## Ti3AuH3 (Pm-3n, #223)
r2SCAN results
modulus of rigidity (G): 82.3 GPa
elastic modulus (E): 209 GPa
Poisson ratio (ν): 0.27
density: 7.80 g/cc
K: 151 GPa
universal elastic anisotropy (AU): 0.32

## Nb4WRh (P2/m, #10)
r2SCAN results
modulus of rigidity (G): 62.1 GPa
elastic modulus (E): 170 GPa
Poisson ratio (ν): 0.37
density: 10.8 g/cc
K: 216 GPa
universal elastic anisotropy (AU): 0.41

## Cs2Cu2SnS4 (Fddd, #70)
r2SCAN results
modulus of rigidity (G): 8 GPa
elastic modulus (E): 20 GPa

## Mg2Ag6In (P42/mnm, #136)
r2SCAN results
modulus of rigidity (G): 24 GPa
elastic modulus (E): 66 GPa

## LiCrGe2O6 (C2/c)
r2SCAN+U results
modulus of rigidity (G): 58.5 GPa
elastic modulus (E): 151 GPa
Poisson ratio (ν): 0.29
density: 4.47 g/cc
K: 116 GPa
universal elastic anisotropy (AU): 0.57

## W2Co (P42/mnm, #136)
r2SCAN results
modulus of rigidity (G): 129 GPa
elastic modulus (E): 336 GPa

## La16Ni8O33 (I-4)
r2SCAN+U results
modulus of rigidity (G): 67.7 GPa
elastic modulus (E): 174 GPa
Poisson ratio (ν): 0.28
density: 6.99 g/cc
K: 131 GPa
universal elastic anisotropy (AU): 0.47

## La2Ru3RhSi4 (P-4m2, #115)
r2SCAN results
modulus of rigidity (G): 83.1 GPa
elastic modulus (E): 205 GPa
Poisson ratio (ν): 0.23
density: 7.42 g/cc
K: 120 GPa
universal elastic anisotropy (AU): 0.43